Simulation summary

hexagonal FeCo2Ni in P-6m2 by DFT-PBE -> volume of the unit cell 44.41 Å³, number of formula units Z 1, volume per atom 11.10 Å³
Na2ClBr in R-3m by DFT (r2SCAN) -> volume of the unit cell (hexagonal axes) 289.7 Å³, number of formula units Z 3, volume per atom 24.14 Å³
triclinic La4AlGa3O12 in P-1 by HISS -> volume of the unit cell 227.7 Å³, number of formula units Z 1
Cu2CaSnSe4 in I-42m by DFT-PBEsol -> volume of the unit cell 404.7 Å³, number of atoms in the cell 16, volume per atom 25.30 Å³
BaSrTi2O6 in Imm2 by MACE-MPA-0+D3(BJ) (machine-learned potential) -> volume of the unit cell (20 atoms) 251.5 Å³, volume per atom 12.57 Å³
trigonal ordered W0.5Mo0.5SSe in P3m1 by GFN1-xTB (tight binding) -> volume of the unit cell (12 atoms) 218.7 Å³
rock-salt InAs in Fm-3m by PET-OMat-S (machine-learned potential) -> volume of the unit cell 190.1 Å³, number of formula units Z 4
cubic CuAl2O4 in Fd-3m by DFT (r2SCAN) -> volume of the unit cell (Z = 8) 525.9 Å³, volume per atom 9.390 Å³